Computed values

compound  space group  case  experiment  functional  result
rock-salt tantalum carbide  -  +0.5% (001) biaxial strain  unstrained TaC (Fm-3m): resistivity 25 μΩ cm (298 K), electron–phonon coupling constant 0.62; unstrained TaC (NaCl type, Fm-3m): resistivity 30 μΩ cm  r²SCAN  lowest ω_opt(Γ) (< 0 if imaginary) 525.0 1/cm; ab-plane electron-phonon resistivity at 300 K 22.01 μΩ cm; c-axis resistivity due to electron-phonon scattering at 300 K 19.54 μΩ cm; dimensionless electron–phonon coupling λ_el-ph 1.022; mean free path l_e of conduction electrons at 300 K 3.430 nm
CuIr  P4/mmm, tetragonal  -  -  vdW-DF-cx  lowest ω_opt(Γ) (< 0 if imaginary) 164.8 1/cm